DFT-HSE06 run on Cu2ZrBr6 in R-3 finished: computed direct band gap = 2.77 eV, computed Eg (with SOC) = 2.52 eV